formula; space group; theory; result
tetragonal BaY₂Pb₂; I4/mmm, #139; DFT-PBE; "cell volume V (10 atoms) 368.5 Å³; volume per atom 36.85 Å³"
tetragonal PtCoAl₄; I422, #97; DFT-r2SCAN; "volume of the unit cell 179.8 Å³; number of atoms in the cell 12"
La3Bi5Se12; Cm; r2SCAN+rVV10; cell volume V (Z = 2) 1229 Å³
orthorhombic Au₄Cu₃; Immm, #71; DFT-PBEsol; cell volume V (Z = 2) 205.0 Å³
trigonal ZrSe₂; P3̄m1, #164; DFT (LDA); "volume of the unit cell 70.17 Å³; number of atoms in the cell 3"
Fe3PtNi4; Pmmm; DFT-PBEsol; "volume of the unit cell 91.48 Å³; number of formula units Z 1; volume per atom 11.44 Å³"
hexagonal DyMn₆Sn₆; P6/mmm, #191; DFT-r2SCAN; "conventional cell volume 250.8 Å³; number of formula units Z 1"
monoclinic InFeTa₂O₈; Cm, #8; PET-OMat-S (machine-learned potential); "unit cell volume (Z = 2) 335.1 Å³; volume per atom 13.96 Å³"
tetragonal BaIn₂AgZn; I4mm, #107; r2SCAN+D3(BJ)+SOC; "volume of the unit cell 254.2 Å³; number of formula units Z 2; volume per atom 25.42 Å³"
monoclinic CsAlTe₂; C2/c, #15; DFT-HSE06; "volume of the conventional unit cell 686.0 Å³; number of atoms in the cell 16"
rhombohedral NiGe(BO₃)₂; R3̄, #148; DFT-r2SCAN; conventional cell volume (hexagonal axes, Z = 3) 256.5 Å³
trigonal GeAsH; P3m1, #156; r2SCAN+rVV10; "cell volume V 60.57 Å³; number of formula units Z 1; volume per atom 20.19 Å³"
tetragonal Cd₂SnS₄; I4̄, #82; r2SCAN+rVV10; "volume of the unit cell 351.5 Å³; number of formula units Z 2"
orthorhombic CaPdAs₂; Cmcm, #63; DFT-PBEsol; unit cell volume (16 atoms) 324.6 Å³
monoclinic Sc₅Ir₂O₁₂; C2/m, #12; DFT-r2SCAN; "unit cell volume 430.2 Å³; number of atoms in the cell 38"
tetragonal La₂Au₃Al₄Si; P4̄m2, #115; DFT-r2SCAN; "cell volume V (10 atoms) 204.6 Å³; volume per atom 20.46 Å³"